Computed values

| Compound | Symmetry | Case | Theory | Result |
|---|---|---|---|---|
| ordered Hf0.5Ti0.5O2 | No. 119 | electrons | r²SCAN + spin-orbit coupling | Seebeck coefficient at 900 K (doping 1e+18 per cm³) -684 μV/K; Seebeck coefficient at 900 K (doping 1e+19 per cm³) -486 μV/K; Seebeck coefficient at 900 K (doping 1e+20 per cm³) -288 μV/K; Seebeck coefficient at 900 K (doping 1e+21 per cm³) -101 μV/K |
| TiN | No. 189 | - | DFT-r2SCAN | resistivity times mean free path, ρλ (along c) 5.421 10⁻¹⁶ Ω m² |